## Cl6CoKMn (space group P1, No. 1)
r²SCAN+U+rVV10 results
energy of formation: -1.40 eV/atom

## Au4Li3Pd (space group P4/mmm, No. 123)
r2SCAN results
energy of formation: -0.43 eV/atom

## YNb3Fe8 (space group P3m1)
r2SCAN results
energy of formation: 0.02 eV/atom

## trimagnesium phosphate (space group R-3m, No. 166)
r2SCAN results
energy of formation: -2.76 eV/atom
experimental value: Mg3(PO4)2 (P21/c): formation enthalpy = -3780.7 kJ/mol (298 K)

## Bi2PTi6 (space group P-62m, No. 189)
r2SCAN results
energy of formation: -0.56 eV/atom

## GaS9SbSm4 (space group Aea2, No. 41)
r2SCAN results
energy of formation: -1.81 eV/atom

## Hf2O6Te (space group P-31m, No. 162)
r²SCAN+rVV10 results
energy of formation: -2.76 eV/atom

## Mn2CrGe (space group Fm-3m)
r2SCAN results
energy of formation: -0.07 eV/atom

## Sb3Sc2Si5 (space group P3m1, No. 156), spin-restricted
r²SCAN+rVV10 results
energy of formation: -0.33 eV/atom

## As2CrMn (space group Pnnm, No. 58)
r2SCAN results
energy of formation: -0.44 eV/atom

## Bi2SbSc3 (space group P-3m1, No. 164)
HSE06 results
energy of formation: -0.96 eV/atom

## Rh5TiV2 (space group Pbam, No. 55)
r2SCAN results
energy of formation: -0.51 eV/atom